DFT results

## C₁₄H₁₆O₄Se (space group C2/c)
r²SCAN+rVV10 results
field gradient Vzz (Se): 46.3 ×10²¹ V/m²
field gradient's asymmetry (Se): 0.74

## BaAuSb₃ (space group P2₁/m)
r²SCAN+rVV10 results
field gradient Vzz (Ba): -4.45 ×10²¹ V/m²
field gradient's asymmetry (Ba): 0.14
quadrupole coupling size (Ba): 25.4 MHz
highest NQR line (Ba): 12.7 MHz

## C₁₇H₂₃NO₄ (space group P1)
r²SCAN+rVV10 results
field gradient Vzz (N): -14.1 ×10²¹ V/m²
field gradient's asymmetry (N): 0.71
quadrupole coupling size (N): 6.95 MHz
highest NQR line (N): 6.44 MHz

## Bi₆HfO₈(PO₄)₂ (space group C2)
r²SCAN results
field gradient Vzz (Hf): -27.4 ×10²¹ V/m²
field gradient's asymmetry (Hf): 0.28
quadrupole coupling size (Hf): 2233 MHz
highest NQR line (Hf): 475 MHz
field gradient Vzz (P): -4.44 ×10²¹ V/m²
field gradient's asymmetry (P): 0.63

## C₁₉H₁₀BrCl₃O (space group P1̄)
r²SCAN+rVV10 results
field gradient Vzz (O): -17.8 ×10²¹ V/m²
field gradient's asymmetry (O): 0.24
quadrupole coupling size (O): 11.0 MHz
highest NQR line (O): 3.27 MHz
field gradient Vzz (Br): 73.2 ×10²¹ V/m²
field gradient's asymmetry (Br): 0.12

## Ba₁₂Pt₅In (space group C2/m)
r²SCAN+rVV10 results
field gradient Vzz (In): 0.88 ×10²¹ V/m²
field gradient's asymmetry (In): 0.65
quadrupole coupling size (In): 16.4 MHz
highest NQR line (In): 2.64 MHz

## RbNaCN2 (space group P2/c)
r²SCAN results
field gradient Vzz (Rb): -2.55 ×10²¹ V/m²
field gradient's asymmetry (Rb): 0.05
quadrupole coupling size (Rb): 8.24 MHz
highest NQR line (Rb): 4.12 MHz
field gradient Vzz (Na): 1.53 ×10²¹ V/m²
field gradient's asymmetry (Na): 0.90

## Ti₂Ir₂Sn (space group P4/mbm)
r²SCAN results
field gradient Vzz (Ti): 6.01 ×10²¹ V/m²
field gradient's asymmetry (Ti): 0.43
quadrupole coupling size (Ti): 35.9 MHz
highest NQR line (Ti): 7.55 MHz
field gradient Vzz (Sn): 5.49 ×10²¹ V/m²
field gradient's asymmetry (Sn): 0.00

## α-uranophane (CaU₂Si₂O₁₀(OH)₂·5H₂O)
r²SCAN results
field gradient Vzz (Ca): -0.53 ×10²¹ V/m²
field gradient's asymmetry (Ca): 0.98
quadrupole coupling size (Ca): 0.525 MHz
highest NQR line (Ca): 0.101 MHz

## Nb8Zn (space group I4/mmm)
r²SCAN results
field gradient Vzz (Zn): -0.57 ×10²¹ V/m²
field gradient's asymmetry (Zn): 0.00
quadrupole coupling size (Zn): 1.69 MHz
highest NQR line (Zn): 0.507 MHz

## YTi₂O₅ (space group Pmmn)
r²SCAN+U results
field gradient Vzz (Y): -9.28 ×10²¹ V/m²
field gradient's asymmetry (Y): 0.56
field gradient Vzz (Ti): 2.70 ×10²¹ V/m²
field gradient's asymmetry (Ti): 0.89
quadrupole coupling size (Ti): 16.1 MHz
highest NQR line (Ti): 3.16 MHz

## C16H20Cl2CuN4O10 (space group P-1)
r²SCAN+rVV10 results
field gradient Vzz (Cu): -7.00 ×10²¹ V/m²
field gradient's asymmetry (Cu): 0.54
quadrupole coupling size (Cu): 37.2 MHz
highest NQR line (Cu): 19.5 MHz
field gradient Vzz (Cl): -0.58 ×10²¹ V/m²
field gradient's asymmetry (Cl): 0.72

## Zr₂FeGa₃ (space group P6₃/mmc)
r²SCAN results
field gradient Vzz (Ga): -7.57 ×10²¹ V/m²
field gradient's asymmetry (Ga): 0.48
quadrupole coupling size (Ga): 31.3 MHz
highest NQR line (Ga): 16.2 MHz

## CaRh₂In (space group P4/mmm)
r²SCAN results
field gradient Vzz (Ca): 1.60 ×10²¹ V/m²
field gradient's asymmetry (Ca): 0.00
quadrupole coupling size (Ca): 1.58 MHz
highest NQR line (Ca): 0.339 MHz
field gradient Vzz (Rh): -2.71 ×10²¹ V/m²
field gradient's asymmetry (Rh): 0.88

## NaNiPu₂S₄ (space group Cmcm)
r²SCAN results
field gradient Vzz (Na): 0.21 ×10²¹ V/m²
field gradient's asymmetry (Na): 0.18
quadrupole coupling size (Na): 0.535 MHz
highest NQR line (Na): 0.269 MHz
field gradient Vzz (Ni): -3.64 ×10²¹ V/m²
field gradient's asymmetry (Ni): 0.75

## CaMn(SO4)2 (space group P-3m1)
r²SCAN+U results
field gradient Vzz (Ca): -3.57 ×10²¹ V/m²
field gradient's asymmetry (Ca): 0.00
quadrupole coupling size (Ca): 3.52 MHz
highest NQR line (Ca): 0.755 MHz
field gradient Vzz (Mn): -1.83 ×10²¹ V/m²
field gradient's asymmetry (Mn): 0.00